Calculated properties

formula	space group	case	functional	remark	theoretical Eg [eV]	measured
CaAu4Al8	I4/mmm	-	HLE17	-	0.00	-
Au₂HgSSiTe₃	Cm, #8	-	DFT (LDA)	doubtful: the gap is so narrow that the bands may be crossed or inverted	0.08	-
Mn₀.₇₅Fe₀.₂₅SiO₃	P2₁/c, #14	random substitutional alloy	DFT-HSE06	-	3.29	-
Br₃LiSn	Cmc2₁, #36	-	DFT-HSE06	-	3.55	-
Ra2LaSbO6	R-3	-0.75% uniaxial strain along [11-20]	DFT-HSE06	-	5.61	-
2H-tin disulfide	-	-	G0W0 with spin-orbit coupling	-	2.45	band gap = 2.1 eV (n-type)
HgO₄Y₂	P-3m1, #164	-	DD-RSH-CAM with spin-orbit coupling	-	4.68	-
ordered Cd₀.₅Zn₀.₅S	P-4m2, #115	-	DFT-HSE06	-	2.59	-
Mg2GeSiP4	I-4	-	GW (G₀W₀@HSE06)	-	2.41	-
NpO₆RbSb	Imma, #74	-	DFT-HSE06	-	2.96	-
2H-silver	-	+1% (11-20) biaxial strain	DFT-r2SCAN	-	0.00	unstrained Ag (phase not stated): band gap = 0 eV (a metal, no gap)
MgGa	P-1	-	HSE03	-	0.00	-